DFT results

tetragonal MgMnSTe (P4/mmm) | DFT-r2SCAN (remark: not the ground state) | magnetic moment 4.94 μB/formula unit
orthorhombic YbPtGa (Pnma) | DFT-r2SCAN | magnetic moment 0.00 μB/formula unit
hexagonal LaPdAs (P63/mmc) | DFT-r2SCAN | magnetic moment 0.00 μB/formula unit
rhombohedral potassium bismuthate (KBiO3) (R-3) | DFT-PBE | magnetic moment 0.00 μB/formula unit
orthorhombic ScNiGe (Pnma) | DFT-r2SCAN | magnetic moment 0.00 μB/formula unit
monoclinic KFe3(HAsO4)2(AsO4)2 (C2/c) | r2SCAN+U | magnetic moment 0.00 μB/formula unit
Na2LiNpCl8 (P2/m) | r2SCAN+rVV10 | magnetic moment 2.00 μB/formula unit
rhombohedral Bi2(CN2)3 (R-3c) | DFT-r2SCAN | magnetic moment 0.00 μB/formula unit
tetragonal PdNi2Al (P4/mmm) | DFT-r2SCAN (remark: another spin order may be lower) | magnetic moment 0.85 μB/formula unit
cubic Rb3AsSe4 (I-43m) | r2SCAN+rVV10 | magnetic moment 0.00 μB/formula unit
monoclinic CePd2Al8 (C2/m) | MGGAC (remark: other calculations of this phase find no net moment) | magnetic moment 1.03 μB/formula unit
rhombohedral Na2Mg3Cl8 (R-3m) | DFT-r2SCAN | magnetic moment 0.00 μB/formula unit
orthorhombic WNbFe (Imma) | HISS (remark: another spin order may be lower) | magnetic moment 2.28 μB/formula unit
orthorhombic NaCaVO4 (Cmcm) | DFT-r2SCAN | magnetic moment 0.00 μB/formula unit
monoclinic La3Al4O7 (C2/m) | DFT-r2SCAN | magnetic moment 1.00 μB/formula unit
hexagonal Hf4GaSn2N2 (P-6m2) | DFT-r2SCAN | magnetic moment 0.00 μB/formula unit
rhombohedral CaTi(BO3)2 (R-3) | DFT-r2SCAN | magnetic moment 0.00 μB/formula unit
orthorhombic Zr3O2 (Amm2) | DFT-r2SCAN | magnetic moment 0.00 μB/formula unit
monoclinic TmLuCl6 (C2) | DFT-r2SCAN (remark: 4f moments left out) | magnetic moment 0.00 μB/formula unit
rhombohedral niobium(III) oxide (Nb2O3) (R-3) | DFT-r2SCAN | magnetic moment 0.00 μB/formula unit
tetragonal Cu4Au2Te (P4/nmm) | DFT-r2SCAN | magnetic moment 0.00 μB/formula unit
orthorhombic CrRe3B2 (Fmm2) | DFT-r2SCAN | magnetic moment 0.73 μB/formula unit
rhombohedral Tl3SbS3 (R3m) | r2SCANh | magnetic moment 0.00 μB/formula unit
Pt2ZrIn (P63/mmc) | DFT-r2SCAN | magnetic moment 0.00 μB/formula unit
RbZr2S4 (P21/m) | DFT-r2SCAN | magnetic moment 0.00 μB/formula unit
cubic Cs2MgRu(CN)6 (Fm-3m) | r2SCAN+rVV10 | magnetic moment 0.00 μB/formula unit
orthorhombic potassium beryllium phosphate (KBePO4) (Pna21) | DFT-r2SCAN | magnetic moment 0.00 μB/formula unit
trigonal LaInO2 (P-3m1) | DFT-r2SCAN | magnetic moment 0.00 μB/formula unit
orthorhombic P2S8 (C2221) | r2SCAN+D4 | magnetic moment 0.00 μB/formula unit
TiMn2GaC2 (P63/mmc) | DFT-PBEsol | magnetic moment 0.00 μB/formula unit
orthorhombic LuCoC2 (Amm2) | revPBE | magnetic moment 0.00 μB/formula unit
tetragonal HfTiNbMn3 (I4/mmm) | rVV10 (remark: another spin order may be lower) | magnetic moment 1.25 μB/formula unit